DFT results

formula & theory & remark & result \\
\hline
Pnma PbCl2(001) on P63mc CdSe(11-20), fit 3 & r²SCAN+rVV10 with HSE06 band edges & - & valence band offset of PbCl2 with respect to CdSe -1.25 eV; conduction band offset of PbCl2 with respect to CdSe 1.55 eV \\
rhombohedral CaPdF6(11-20)/tetragonal Ba2ZrO4(001) interface & r²SCAN+rVV10 with HSE06 band edges & - & valence band offset of CaPdF6 with respect to Ba2ZrO4 -2.88 eV; conduction band offset of CaPdF6 with respect to Ba2ZrO4 -3.05 eV \\
NaCl-type LiI(100)/cubic Mg3NF3(100) interface, fit 2 & r²SCAN+rVV10 with HSE06 band edges & - & valence band offset of LiI with respect to Mg3NF3 0.977 eV; conduction band offset of LiI with respect to Mg3NF3 0.458 eV \\
cotunnite-type BaH2(001)/trigonal La2O3(0001) interface & r²SCAN+rVV10 with HSE06 band edges & - & valence band offset of BaH2 with respect to La2O3 0.99 eV \\
monoclinic As2Te3(100)/α-SeO2(100) interface & r²SCAN+rVV10 with HSE06 band edges & - & valence band offset of As2Te3 with respect to SeO2 4.01 eV; conduction band offset of As2Te3 with respect to SeO2 -0.34 eV \\
chalcopyrite-type ZnSnSb2(110)/emplectite BiCuS2(100) interface & r²SCAN+rVV10 with HSE06 band edges & - & valence band offset of ZnSnSb2 with respect to BiCuS2 0.92 eV \\
P4/nmm AgLaOS(001) on P63/mmc WSe2(0001) & r²SCAN+rVV10 with HSE06 band edges & - & valence band offset of AgLaOS with respect to WSe2 0.697 eV; conduction band offset of AgLaOS with respect to WSe2 1.68 eV \\
cubic InSb(110)/tetragonal SnO2(100) interface, fit 4 & r²SCAN+rVV10 with HSE06 band edges & - & valence band offset of InSb with respect to SnO2 3.27 eV; conduction band offset of InSb with respect to SnO2 0.502 eV \\
cubic InAs(110)/tetragonal AlInAs2(100) [zincblende (110)] interface, fit 3 & r²SCAN+rVV10 & this method missed its lab check & valence band offset of InAs with respect to AlInAs2 0.16 eV; conduction band offset of InAs with respect to AlInAs2 -0.94 eV \\
hexagonal WS2(0001)/tetragonal BaTiO3(100) interface & r²SCAN+rVV10 with HSE06 band edges & - & valence band offset of WS2 with respect to BaTiO3 1.61 eV; conduction band offset of WS2 with respect to BaTiO3 -0.167 eV \\
Cm InGa3N4(010) [wurtzite (11-20)] on P63mc ZnO(11-20) & r²SCAN+rVV10 with HSE06 band edges & - & valence band offset of InGa3N4 with respect to ZnO 0.996 eV; conduction band offset of InGa3N4 with respect to ZnO 0.662 eV \\
Fm-3m Li2O(111) on R-3m CuRhO2(10-11) & r²SCAN+rVV10 with HSE06 band edges & - & valence band offset of Li2O with respect to CuRhO2 -0.740 eV; conduction band offset of Li2O with respect to CuRhO2 3.64 eV \\